* Ga4As3P (P-43m), As_Ga, in the growth that favours it most: r2SCAN with HSE06 band edges (remark: further charges may be stable) formation energy E_f of the defect with charge +2 for a Fermi level at the top of the valence band 0.50 eV, formation energy E_f of the defect with charge +1 for a Fermi level at the top of the valence band 0.93 eV, formation energy E_f of the defect with charge 0 for a Fermi level at the top of the valence band 1.75 eV